{"compound": "Ge-containing Si(001) at −3% strain in equilibrium with a reservoir of Sb at Δμ = −0.57 eV", "method": "Our DFT code (LDA)", "γ_surf [J m⁻²]": 1.12, "clearing potential Δμ_clear [eV]": -0.830, "separation from the nearest phase boundary [eV]": 0.26}
{"compound": "Si-containing Ge(001) at +1% strain in equilibrium with a reservoir of Sb at Δμ = −0.05 eV", "method": "VASP (PBE)", "γ_surf [J m⁻²]": 0.262, "clearing potential Δμ_clear [eV]": -0.641, "separation from the nearest phase boundary [eV]": 0.59, "segregation energy ΔE_seg [eV]": 0.0556}